Q: What does r²SCAN+rVV10 give for Ge2BiSc3Te8 (Pm)?
A: The cell volume V is 426.0 Å³, the number of atoms in the cell is 14 and the volume per atom is 30.43 Å³.

Task: estimate the PBEsol result for AlGaIn2S6 (R3, No. 146).
Answer: cell volume V (hexagonal axes) 586.7 Å³ and number of formula units Z 3

Task: estimate the PBE result for Co4TbP2 (P42/mnm, No. 136).
Answer: cell volume 177.4 Å³ and number of atoms in the cell 14

Q: What does r2SCAN give for TiInTlKCl6 (R3, No. 146)?
A: The cell volume V (hexagonal axes, Z = 3) is 886.1 Å³.

Q: What does r2SCAN give for SnHgS2 (P-4m2)?
A: The unit cell volume is 119.3 Å³ and the number of atoms in the cell is 4.

Task: estimate the PET-OMat-S (machine-learned potential) result for 2H-ZnS.
Answer: unit cell volume 80.90 Å³ and number of formula units Z 2

Q: What does MACE-MPA-0 (machine-learned potential) give for Nb2O5 (P2/m, No. 10) (remark: doubtful)?
A: The unit cell volume is 101.3 Å³, the number of formula units Z is 1 and the volume per atom is 14.47 Å³.

Q: What does EAM (force field) give for FeNi2 (P-3m1)?
A: The cell volume V (Z = 1) is 33.32 Å³.

Task: estimate the r2SCAN result for Sc4SnC2Bi (P-6m2).
Answer: unit cell volume 148.2 Å³ and number of formula units Z 1

Q: What does r2SCAN give for wurtzite InSb?
A: The cell volume (Z = 2) is 140.9 Å³.

Q: What does PBE give for ZnNiSm (P-62m, No. 189)?
A: The volume of the unit cell (9 atoms) is 168.8 Å³.

Task: estimate the RPBE result for Co2AuLiO4 (C2/m, No. 12).
Answer: cell volume V 176.5 Å³ and number of atoms in the cell 16

Task: estimate the SevenNet-l3i5 (machine-learned potential) result for SnPbAg2Se4 (C2, No. 5).
Answer: unit-cell volume 502.9 Å³, number of formula units Z 2 and volume per atom 31.43 Å³

Task: estimate the TPSS result for cubic InN.
Answer: volume of the unit cell 128.3 Å³ and number of formula units Z 4

Task: estimate the SevenNet-0 (machine-learned potential) result for CuAu2Pd5 (I4/mmm, No. 139).
Answer: cell volume V (16 atoms) 250.8 Å³

Task: estimate the PBEsol result for V4N5 (P63/mmc, No. 194).
Answer: conventional cell volume 149.8 Å³ and number of atoms in the cell 18

Q: What does r²SCAN+U give for AlFeCu2Sr2O7 (Ima2, No. 46)?
A: The cell volume V is 643.8 Å³ and the number of formula units Z is 4.

Q: What does LDA give for NbS (Pm-3m, No. 221)?
A: The volume of the conventional unit cell is 107.0 Å³ and the number of atoms in the cell is 6.

Q: What does HSE06 give for Cd5Zn3S8 (Pm, No. 6)?
A: The unit cell volume is 372.9 Å³ and the number of atoms in the cell is 16.

Q: What does PET-OMAD-S (machine-learned potential) give for Ga2AlYN4 (I-4, No. 82)?
A: The unit cell volume (16 atoms) is 200.7 Å³.

Q: What does GFN1-xTB (tight binding) give for zinc-blende GaAs (F-43m)?
A: The cell volume V (8 atoms) is 192.6 Å³.

Q: What does LAK give for zinc-blende GaSb (F-43m)?
A: The cell volume V (Z = 4) is 245.0 Å³.

Task: estimate the MACE-MPA-0 (machine-learned potential) result for GaAlNP (Pmc21).
Answer: volume of the conventional unit cell 123.5 Å³ and number of atoms in the cell 8

Q: What does PBE give for Pb2Ni2Pr (P4/nmm, No. 129)?
A: The unit cell volume is 218.0 Å³ and the number of atoms in the cell is 10.

Q: What does HSE06 give for Ga5As4Sb (I-4m2, No. 119)?
A: The conventional cell volume is 481.7 Å³ and the number of formula units Z is 2.

Task: estimate the optPBE-vdW result for ZrHfS2Te2 (P3m1, No. 156).
Answer: cell volume V 168.6 Å³ and number of formula units Z 1

Q: What does r2SCAN give for Fe4NdB (P6/mmm, No. 191)?
A: The cell volume V (12 atoms) is 164.0 Å³.

Q: What does r2SCAN give for Ag12RuO16P3 (F222, No. 22)?
A: The unit cell volume (128 atoms) is 1777 Å³.

Q: What does r2SCAN give for Zn2Ir2CaB (P4/mmm, No. 123)?
A: The cell volume V (6 atoms) is 95.28 Å³.

Task: estimate the r2SCAN result for CaZr2Ag2 (I4/mmm).
Answer: volume of the unit cell 240.1 Å³, number of formula units Z 2 and volume per atom 24.01 Å³

Q: What does r2SCAN give for NiRhMo6 (Pm-3, No. 200)?
A: The volume of the conventional unit cell is 118.3 Å³ and the number of atoms in the cell is 8.

Task: estimate the PET-OMat-S (machine-learned potential) result for TiTaRu2 (P4/mmm).
Answer: volume of the unit cell (Z = 1) 61.06 Å³